First-principles data

- Al$_4$CuCoTi$_2$ (space group R$\bar{3}$m), biaxially strained by +0.5% in the (11$\bar{2}$0) plane: GGA-PBEsol computed band gap 0.00 eV
- trigonal NaInRuH6 (space group P312, trigonal): HSE (remark: doubtful) hole mass (harmonic mean over directions) 5.328 m_e
- SnCl3Br (space group Pmn21), at 3 GPa: HSE06+D3 lowest optical phonon at the zone centre (negative if imaginary) 40.69 cm⁻¹
- AuTi$_2$B$_2$ (space group Cmmm): r²SCAN electron-phonon coupling constant λ 0.311, electrons' mean free path at 300 K 10.09 nm
- SnBeSb$_2$ (space group I$\bar{4}$2d): r²SCAN+rVV10 (remark: without LO-TO splitting) highest zone-center phonon 492 cm-1
- Sn$_4$Ni (space group Fddd): r²SCAN colour CIELAB (L*) 85, colour CIELAB (a*) 2, colour CIELAB (b*) -2, colour CIELAB (C*) 3
- GaGd$_3$O$_6$ (space group R3): HSE formation energy -3.04 eV/atom
- La2Ir2Sn (space group Immm), 119Sn Mössbauer spectrum: r²SCAN isomer shift against CaSnO3 or SnO2 (Sn) 1.64 mm/s, quadrupole splitting (Sn) -0.48 mm/s, field gradient Vzz (Sn) 5.73 ×10²¹ V/m², field gradient's asymmetry (Sn) 0.11
- Bi$_3$Sn$_2$Ba$_3$ (space group C2/m): r²SCAN+rVV10 computed band gap with spin-orbit coupling 0.00 eV
- LuAlO3 (space group P21/m): LDA lowest optical phonon at the zone centre (negative if imaginary) 81.19 cm⁻¹
- calcium hexafluoroarsenate (space group P$\bar{4}$m2), p-type conduction: r²SCAN+SOC (remark: The holes are so heavy that they may hop rather than move in bands, which the calculation assumes) highest power factor over relaxation time (300 K) 15 ×10¹⁰ W/(m K² s), highest power factor over relaxation time (600 K) 20 ×10¹⁰ W/(m K² s), highest power factor over relaxation time (900 K) 21 ×10¹⁰ W/(m K² s)
- BaMnGe (space group P4/nmm): r²SCAN magnetic moment 0.00 μB/atom
- Ba4Zr3O10 (space group I4/mmm): GGA-PBEsol lowest optical phonon at the zone centre (negative if imaginary) 52.97 cm⁻¹, mean electronic relative permittivity 4.753, long-wavelength refractive index (mean over directions) 2.180, birefringence (extraordinary less ordinary index) 0.011
- PbHf$_2$SiO$_8$ (space group Cmm2): HSE computed smallest direct gap 2.919 eV
- AlCuTi$_2$ (space group P4/mmm): r²SCAN magnetic moment 0.00 μB/atom
- AgCu$_3$ (space group P4/nmm): r²SCAN mean interband ε2 from 800 to 2500 nm 7.7